DFT results

With rev-vdW-DF2, we obtain for MgV2O6 [C2/m] (-1.6% biaxial strain in the (010) plane) a calculated E_g of 2.64 eV.
Calculations on B2 YbZn [Pm-3m] with r2SCAN meta-GGA yield a C_abs/V of a small sphere in water (400–700 nm) of 24 μm²/μm³ and a C_abs/V of a small sphere in water (700–1350 nm) of 4.7 μm²/μm³.
With r2SCAN meta-GGA, we obtain for Ba2Al2O5 [P4/mmm] (P = 20 GPa) a calculated E_g of 1.45 eV.
Calculations on RbKAgBi [Amm2] with r²SCAN+rVV10 yield an elastic stiffness C44 of 3.0 GPa, an elastic stiffness C55 of 16.0 GPa and an elastic stiffness C66 of 6.4 GPa.
Calculations on Cs4Na3CeF12 [Im-3m] with r2SCAN meta-GGA yield an electric field gradient V_zz at Cs of 9.48 ×10²¹ V/m², a Cs quadrupolar asymmetry parameter η_Q of 0.57, a magnitude of e²qQ/h at the Cs site of 0.786 MHz, a highest nuclear quadrupole resonance frequency of cesium of 0.163 MHz, an electric field gradient V_zz at Na of 1.49 ×10²¹ V/m² and a Na quadrupolar asymmetry parameter η_Q of 0.21.
With r²SCAN+rVV10 with HSE06 band edges, we obtain for a film of Nb3B4(001) on MgPSe3(0001) (remark: this method failed a lab check: a barrier's change between two metals on one substrate) an n-SBH of 1.08 eV and a p-SBH of 1.92 eV.
Calculations on LuCuTe2 [P3m1] with r²SCAN+rVV10 yield a calculated E_g of 0.83 eV.
Measurements on AgAlS2 (chalcopyrite, I-42d) find a density of 3.94 g/cm³. Calculations on silver thioaluminate [R-3m] with r2SCAN meta-GGA yield an E above hull of 57 meV per atom, an E_coh per atom of 3.95 eV/atom and a mass density of 4.20 g cm⁻³.